Computed values

A self-trapped electron in RbNbO3 (space group P4mm) was studied in DFT (r2SCAN) (remark: no self-trapped carrier was found), where its trapping energy equals 0.00 eV.
Within r2SCAN+rVV10, a self-trapped hole in HfSnS3 (space group Pnma) (remark: no self-trapped carrier was found) is found to have a trapping energy of 0.00 eV.
A small electron polaron in TiSn7O16 (space group Immm) was studied in DFT (r2SCAN), where its trapping energy equals 0.21 eV, its level below conduction band equals 0.93 eV and its distortion energy equals 0.72 eV.
Hole self-trapping in BiScO3 (bismuth scandate) (space group R3c) was studied in DFT (r2SCAN), where its trapping energy equals 0.55 eV, its level above valence band equals 1.32 eV, its distortion energy equals 0.77 eV and its hopping barrier equals 0.21 eV.
Hole self-trapping in LuY3O6 (space group C2) was studied in DFT (r2SCAN), where its trapping energy equals 0.49 eV, its level above valence band equals 1.36 eV and its distortion energy equals 0.87 eV.
Within DFT (r2SCAN), a small electron polaron in Sr2GeO4 (strontium orthogermanate) (space group P2_1/c) is found to have a trapping energy of 0.45 eV, a level below conduction band of 2.63 eV and a distortion energy of 2.18 eV.
Within DFT (r2SCAN), a small electron polaron in NbRhGe (space group F-43m) (remark: no self-trapped carrier was found) is found to have a trapping energy of 0.00 eV.
A small electron polaron in BaMgTe2 (space group Pnma) was studied in r2SCAN+rVV10 (remark: no self-trapped carrier was found), where its trapping energy equals 0.00 eV.
Within DFT (r2SCAN), hole self-trapping in Hf2N2Se (space group P6_3/mmc) (remark: no self-trapped carrier was found) is found to have a trapping energy of 0.00 eV.
Within DFT (r2SCAN), a self-trapped electron in Sr2ZnWO6 (space group P21/c) (remark: The perfect crystal gains by a distortion that a defect or a carrier set off in another calculation, so it is probably unstable at 0 K, and these numbers are for the undistorted form) is found to have a trapping energy of 0.57 eV, a level below conduction band of 1.52 eV, a distortion energy of 0.95 eV and a hopping barrier of 0.18 eV.
A small electron polaron in LiAsF6 (lithium hexafluoroarsenate) (space group R-3) was studied in DFT (r2SCAN), where its trapping energy equals 1.91 eV, its level below conduction band equals 4.31 eV, its distortion energy equals 2.40 eV and its hopping barrier equals 0.92 eV.
Within DFT (r2SCAN), a small electron polaron in SrCuScSe2S (space group Cmcm) (remark: no self-trapped carrier was found) is found to have a trapping energy of 0.00 eV.
A small electron polaron in ErMoO4F (space group P2_1/c) was studied in DFT (r2SCAN), where its trapping energy equals 0.85 eV, its level below conduction band equals 1.96 eV, its distortion energy equals 1.11 eV and its hopping barrier equals 0.38 eV.
Within DFT (r2SCAN), a small electron polaron in PtSnSe (space group Pca2_1) (remark: no self-trapped carrier was found) is found to have a trapping energy of 0.00 eV.
Within r2SCAN+rVV10, a self-trapped hole in Ca6Sb2AsP (space group P21/c) is found to have a trapping energy of 0.03 eV, a level above valence band of 0.36 eV and a distortion energy of 0.33 eV.
A small electron polaron in alpha-PbO2-type germanium oxide was studied in DFT (r2SCAN) (remark: no self-trapped carrier was found), where its trapping energy equals 0.00 eV.